First-principles data

1. triclinic ordered Ba₂GeN₂BrI₀.₅Cl₀.₅ (P1, #1): MACE-MPA-0 (machine-learned potential) cell volume V (14 atoms) 410.4 Å³, volume per atom 29.31 Å³
2. cubic Y₃SnB (Pm3̄m, #221): PBEsol unit cell volume (Z = 1) 121.9 Å³, volume per atom 24.37 Å³